NiPd₅Si₃ [Amm2]
functional: r²SCAN
unit cell volume: 246.1 Å³
number of atoms in the cell: 18

KLiS [P4/nmm]
functional: GGA-PBE
cell volume V: 131.6 Å³
number of atoms in the cell: 6

AlBa₄ [I4/m]
functional: HSE
volume of the unit cell: 529.6 Å³
number of formula units Z: 2
volume per atom: 52.96 Å³

H₅KRb₄ [R3̄m]
functional: r²SCAN
conventional cell volume (hexagonal axes): 783.5 Å³
number of formula units Z: 3

HfZrNbN3 [Imm2]
functional: GGA-PBE
unit-cell volume (Z = 2): 139.0 Å³

Ag2HgGeS4 [Pc]
functional: r²SCAN
cell volume V (16 atoms): 370.9 Å³

SSe₃SnTi [Cm]
functional: r2SCAN+rVV10
volume of the conventional unit cell: 289.3 Å³
number of formula units Z: 2

Pd7Cu5 [C2/m]
functional: MEAM (force field)
volume of the unit cell (Z = 2): 312.6 Å³
volume per atom: 13.03 Å³

BiBr₆Yb [R3]
functional: r2SCAN+rVV10
unit cell volume (hexagonal axes): 811.4 Å³
number of atoms in the cell: 24

Y2Si2CN6 [Immm]
functional: r²SCAN
cell volume: 353.1 Å³
number of atoms in the cell: 22

K3V3O8 [P-3m1]
functional: r2SCAN+U+rVV10
volume of the conventional unit cell (14 atoms): 199.4 Å³

ferruccite (BF₄Na)
functional: r²SCAN
volume of the conventional unit cell: 274.1 Å³
number of atoms in the cell: 24

CaCu3Co4O12 [Im-3]
functional: r²SCAN
volume of the conventional unit cell: 352.0 Å³
number of atoms in the cell: 40
volume per atom: 8.800 Å³

ZnPbHgSnS4 [Pmm2]
functional: r²SCAN
volume of the conventional unit cell: 183.0 Å³
number of atoms in the cell: 8

V5Cr6MoGe4 [C2]
functional: GGA-PBEsol
conventional cell volume (32 atoms): 396.8 Å³

ordered In₀.₄Ga₀.₆N [R3m]
functional: MACE-MPA-0 (machine-learned potential)
volume of the unit cell (hexagonal axes): 401.8 Å³
number of atoms in the cell: 30
volume per atom: 13.39 Å³